First-principles data

## AlCe3S6 [Cmc2_1]
r²SCAN results
electric field gradient (EFG) V_zz at aluminum nuclei: -0.65 ×10²¹ V/m²
η_Q(Al): 0.56
Al NQCC (absolute value): 2.30 MHz
highest Al NQR frequency: 0.654 MHz

## In4Ca3Ge2 [P-62m]
r²SCAN results
electric field gradient (EFG) V_zz at calcium nuclei: 1.22 ×10²¹ V/m²
η_Q(Ca): 0.34
Ca NQCC (absolute value): 1.20 MHz
highest Ca NQR frequency: 0.254 MHz
electric field gradient (EFG) V_zz at germanium nuclei: -12.4 ×10²¹ V/m²
η_Q(Ge): 0.00

## BaGd2Te4 [Pnma]
r²SCAN+rVV10 results
electric field gradient (EFG) V_zz at barium nuclei: -0.77 ×10²¹ V/m²
η_Q(Ba): 0.93
Ba NQCC (absolute value): 4.42 MHz
highest Ba NQR frequency: 2.51 MHz

## InAsS3 [Pnma]
r²SCAN+rVV10 results
electric field gradient (EFG) V_zz at indium nuclei: 2.69 ×10²¹ V/m²
η_Q(In): 0.39
In NQCC (absolute value): 50.1 MHz
highest In NQR frequency: 8.25 MHz
electric field gradient (EFG) V_zz at arsenic nuclei: -16.2 ×10²¹ V/m²
η_Q(As): 0.00

## InSrRb2Sb2 [Ibam]
r²SCAN+rVV10 results
electric field gradient (EFG) V_zz at rubidium nuclei: -2.47 ×10²¹ V/m²
η_Q(Rb): 0.92
Rb NQCC (absolute value): 7.96 MHz
highest Rb NQR frequency: 4.51 MHz
electric field gradient (EFG) V_zz at strontium nuclei: 2.69 ×10²¹ V/m²
η_Q(Sr): 0.06

## GaLu3Se2 [Immm]
r²SCAN results
electric field gradient (EFG) V_zz at gallium nuclei: 6.43 ×10²¹ V/m²
η_Q(Ga): 0.43
Ga NQCC (absolute value): 26.6 MHz
highest Ga NQR frequency: 13.7 MHz
electric field gradient (EFG) V_zz at selenium nuclei: -1.58 ×10²¹ V/m²
η_Q(Se): 0.69

## IrNi4Zr [F-43m]
r²SCAN results
electric field gradient (EFG) V_zz at zirconium nuclei: 0.00 ×10²¹ V/m²
electric field gradient (EFG) V_zz at nickel nuclei: 1.28 ×10²¹ V/m²
η_Q(Ni): 0.00
Ni NQCC (absolute value): 5.02 MHz
highest Ni NQR frequency: 2.51 MHz
electric field gradient (EFG) V_zz at iridium nuclei: 0.00 ×10²¹ V/m²

## CuPdAsO6 [P-31c]
r²SCAN results
electric field gradient (EFG) V_zz at copper nuclei: 0.97 ×10²¹ V/m²
η_Q(Cu): 0.00
Cu NQCC (absolute value): 5.14 MHz
highest Cu NQR frequency: 2.57 MHz
electric field gradient (EFG) V_zz at arsenic nuclei: 2.21 ×10²¹ V/m²
η_Q(As): 0.00

## CuCeCsS3 [Cmcm]
r²SCAN+rVV10 results
electric field gradient (EFG) V_zz at cesium nuclei: 6.68 ×10²¹ V/m²
η_Q(Cs): 0.82
Cs NQCC (absolute value): 0.554 MHz
highest Cs NQR frequency: 0.110 MHz
electric field gradient (EFG) V_zz at cerium nuclei: 6.39 ×10²¹ V/m²
η_Q(Ce): 0.52

## SrNiPdAs2 [P4/nmm]
r²SCAN results
electric field gradient (EFG) V_zz at strontium nuclei: 1.13 ×10²¹ V/m²
η_Q(Sr): 0.00
Sr NQCC (absolute value): 8.36 MHz
highest Sr NQR frequency: 1.39 MHz
electric field gradient (EFG) V_zz at nickel nuclei: -0.91 ×10²¹ V/m²
η_Q(Ni): 0.00

## OsSr2H6 [Fm-3m]
r²SCAN results
electric field gradient (EFG) V_zz at strontium nuclei: 0.00 ×10²¹ V/m²
electric field gradient (EFG) V_zz at osmium nuclei: 0.00 ×10²¹ V/m²
electric field gradient (EFG) V_zz at hydrogen nuclei: 1.02 ×10²¹ V/m²
η_Q(H): 0.00
H NQCC (absolute value): 0.070 MHz
highest H NQR frequency: 0.053 MHz

## Sc5Rh4Al [P4/mmm]
r²SCAN results
electric field gradient (EFG) V_zz at aluminum nuclei: 0.06 ×10²¹ V/m²
η_Q(Al): 0.00
Al NQCC (absolute value): 0.202 MHz
highest Al NQR frequency: 0.061 MHz